When FeB-type YCu [Pnma, no. 62] is calculated with r²SCAN, the volume of the conventional unit cell (8 atoms) is 172.1 Å³ and the volume per atom is 21.51 Å³.
When Hf1 Ta1 Zr1 [P3m1, no. 156] is calculated with PBEsol, the volume of the conventional unit cell is 60.50 Å³, the number of atoms in the cell is 3 and the volume per atom is 20.17 Å³.
When Co3 Ir5 [P4/mmm, no. 123] is calculated with r²SCAN, the volume of the conventional unit cell (8 atoms) is 104.5 Å³ and the volume per atom is 13.06 Å³.
We ran PBEsol on C1 N1 Nb1 Ti1 [I-4m2, no. 119] and found that its volume of the conventional unit cell (16 atoms) is 163.1 Å³.
When Co6 Mo1 Si6 [P6/mmm, no. 191] is calculated with PBEsol, the volume of the conventional unit cell is 146.7 Å³, the number of formula units Z is 1 and the volume per atom is 11.29 Å³.
We ran HSE06 on S6 Sn1 Sr5 [C2/m, no. 12] and found that its volume of the conventional unit cell (Z = 2) is 652.0 Å³.
We ran HSE06 on C1 Ga1 W2 [R3m, no. 160] and found that its volume of the conventional unit cell (hexagonal axes) is 157.1 Å³ and its number of atoms in the cell is 12.
When ordered KTa0.5Nb0.5O3 [Fm-3m, no. 225] is calculated with PBE, the volume of the conventional unit cell (40 atoms) is 522.5 Å³.
We ran r2SCAN+U on Li1 O4 V1 Y1 [P-42_1m, no. 113] and found that its volume of the conventional unit cell is 309.7 Å³ and its number of atoms in the cell is 28.
When K4 O5 W1 [I4, no. 79] is calculated with Hartree-Fock, the volume of the conventional unit cell (20 atoms) is 379.9 Å³.
When Cl1 I3 In4 [Cmmm, no. 65] is calculated with r2SCAN+rVV10, the volume of the conventional unit cell is 613.3 Å³ and the number of formula units Z is 2.
When C15 ZrCo2 [Fd-3m, no. 227] is calculated with PET-OMat (a learned potential that was trained on PBE), at its own relaxed structure and not DFT's, the volume of the conventional unit cell (24 atoms) is 328.3 Å³.
When Cd1 Cs1 Ga1 Hg1 Se4 [C2, no. 5] is calculated with PBEsol, the volume of the conventional unit cell (16 atoms) is 487.0 Å³.
We ran MACE-MPA-0 (machine-learned potential) on hafnium silicate [Pmc2_1, no. 26] and found that its volume of the conventional unit cell is 208.7 Å³, its number of atoms in the cell is 12 and its volume per atom is 17.39 Å³.
We ran PBEsol on SbVO4 [Pbcn] and found that its volume of the conventional unit cell is 310.3 Å³ and its number of atoms in the cell is 24.
We ran rigid-ion Morse (force field) on strontium orthosilicate [Fddd, no. 70] and found that its volume of the conventional unit cell (56 atoms) is 875.3 Å³.
When Co2RhBr8 [C2/m] is calculated with r2SCAN+U+rVV10, the volume of the conventional unit cell (22 atoms) is 605.0 Å³ and the volume per atom is 27.50 Å³.
When ordered In0.25Ga0.75Te0.5S0.5 [P3m1, no. 156] is calculated with optPBE-vdW, the volume of the conventional unit cell (8 atoms) is 228.7 Å³ and the volume per atom is 28.58 Å³.
When Y2CoSnO6 [Ibca] is calculated with r2SCAN+U+rVV10, the volume of the conventional unit cell is 1058 Å³ and the number of formula units Z is 8.
When titanium carbide [P6_3mc, no. 186] is calculated with PBE, the volume of the conventional unit cell (Z = 4) is 95.29 Å³ and the volume per atom is 11.91 Å³.
When Al1 N4 Y3 [P-43m, no. 215] is calculated with PBEsol, the volume of the conventional unit cell is 126.0 Å³ and the number of atoms in the cell is 8.
We ran HSEsol on Au5 Sc1 [F-43m, no. 216] and found that its volume of the conventional unit cell is 437.9 Å³ and its number of atoms in the cell is 24.
When TiAl3-type Pd3In [I4/mmm] is calculated with HSE12s, the volume of the conventional unit cell (Z = 2) is 127.9 Å³ and the volume per atom is 15.98 Å³.
We ran r2SCANh on As4 Hg1 Mg1 Si2 [I-4, no. 82] and found that its volume of the conventional unit cell is 375.5 Å³ and its number of formula units Z is 2.
We ran PET-MAD-S 1.6 (machine-learned potential) on Ag2 Au2 Se4 Th1 [C2/m, no. 12] and found that its volume of the conventional unit cell (18 atoms) is 417.1 Å³.
When Ca2 Pd3 Si4 Zn1 [P-4m2, no. 115] is calculated with r²SCAN, the volume of the conventional unit cell (10 atoms) is 174.6 Å³.
We ran HISS on Nb2IrPt5 [I4/mmm] and found that its volume of the conventional unit cell (Z = 2) is 243.5 Å³.
When Al2 Ca1 P2 [R-3m, no. 166] is calculated with PBEsol, the volume of the conventional unit cell (hexagonal axes) is 314.5 Å³ and the number of formula units Z is 3.
We ran PET-OMat-S (machine-learned potential) on Mg6PtGa2 [P-62m] and found that its volume of the conventional unit cell is 175.8 Å³ and its number of atoms in the cell is 9.
When S3 Sc2 Y1 [P-3m1, no. 164] is calculated with r²SCAN, the volume of the conventional unit cell is 113.1 Å³, the number of formula units Z is 1 and the volume per atom is 18.85 Å³.
We ran r²SCAN on Mg2 S1 Te1 [I-42d, no. 122] and found that its volume of the conventional unit cell is 441.3 Å³ and its number of formula units Z is 4.
We ran r2SCAN+rVV10 on B1 H4 In1 [F-43m, no. 216] and found that its volume of the conventional unit cell is 297.8 Å³ and its number of formula units Z is 4.